Computed values

Crystal, Space group, Method, Result
ZrMo4VN6, R3, HISS, conventional cell volume (hexagonal axes) 351.9 Å³; number of formula units Z 3
cubic Mg₂Ge, -, SevenNet-0 (machine-learned potential), unit cell volume (Z = 4) 264.3 Å³